First-principles data

Q: What does DFT-r2SCAN give for Sr₂MnBiO₆ in Fm3̄m, cubic?
A: The net magnetic moment is 0.00 μB/formula unit.

Q: What does DFT-r2SCAN give for μ-Nb6Fe7 in R-3m?
A: The net magnetic moment is 0.00 μB/formula unit.

Q: What does vdW-DF3-opt2 give for AgBiSCl₂ in Cmcm, orthorhombic?
A: The net magnetic moment is 0.00 μB/formula unit.

Task: estimate the DFT-r2SCAN result for K₃Sr₂Ca₂Bi₃F₂₀ in Cmmm, orthorhombic.
Answer: net magnetic moment 0.00 μB/formula unit